First-principles data

HSEsol predicts that SnBi3 [Pmm2] (remark: without LO-TO splitting) has an ω_max(Γ) of 104 1/cm.

r2SCAN+U predicts that γ-Fe2WO6 (at a temperature of 600 K) has a lattice thermal conductivity κ_L in the a direction of 2.7 W/m·K, a κ_L along b of 2.1 W/m·K and a lattice thermal conductivity along [001] of 3.4 W/m·K.

DFT-PBEsol predicts that Hf4Ru5Zn [P4/mmm] has a minimum optical phonon frequency ω_min at the Γ point (imaginary modes negative) of 50.27 1/cm.

DFT (LDA) gives V3CuN [Pm-3m] a N(E) within ~0.2 eV of E_F of 1.053 states/eV per atom.